Simulation summary

Formula  Space group  Theory  Average interband contribution to Im(ε) in the 800–2500 nm range
HfFeSi<sub>2</sub>  Pnma, no. 62  r2SCAN meta-GGA  18
Sc<sub>4</sub>Ni<sub>2</sub>PdZn  R-3m, no. 166  r2SCAN meta-GGA  16
Y6SnSi2Te3  C2/m  r2SCAN+rVV10  13
RuRhSn<sub>4</sub>  I4/mcm, no. 140  r2SCAN meta-GGA  29
CaYMgAl  P4mm, no. 99  r2SCAN meta-GGA  34
TiRh<sub>5</sub>Al<sub>4</sub>  P4/mmm, no. 123  r2SCAN meta-GGA  32
VCo<sub>3</sub>In<sub>2</sub>  P4/mmm, no. 123  r2SCAN meta-GGA  35
LaPt<sub>2</sub>Ga<sub>2</sub>  I4/mmm, no. 139  r2SCAN meta-GGA  32
MgPdPt  Pnma, no. 62  r2SCAN meta-GGA  36
Hf<sub>4</sub>BCS<sub>2</sub>  P2/m, no. 10  r2SCAN meta-GGA  22
CaHfZn<sub>17</sub>  R3m, no. 160  r2SCAN meta-GGA  60
Ba2CuAu3As4  P-4m2  r2SCAN meta-GGA  20
La2RhZn  P2/m  r2SCAN meta-GGA  33
Nb2Co2Ga  P4/mbm  r2SCAN meta-GGA  43
Ce<sub>2</sub>CrIrP<sub>2</sub>O<sub>2</sub>  P-4m2, no. 115  r2SCAN meta-GGA  19
MoAl<sub>5</sub>  P321, no. 150  r2SCAN meta-GGA  23
PdPt2  I4/mmm  r2SCAN meta-GGA  52
Ba<sub>3</sub>Pb<sub>5</sub>  Cmcm, no. 63  r2SCAN meta-GGA  23
BaTiCuAs2  I-4m2  r2SCAN meta-GGA  5.7
Ag<sub>4</sub>ZnAl  Cmmm, no. 65  r2SCAN meta-GGA  22
YTiGe  P4/nmm, no. 129  r2SCAN meta-GGA  17
Au<sub>5</sub>GaSn  P4/mmm, no. 123  r2SCAN meta-GGA  51
PdPtAg<sub>2</sub>  P6<sub>3</sub>/mmc, no. 194  r2SCAN meta-GGA  23
Ti4GaSiN2  P-6m2  r2SCAN meta-GGA  37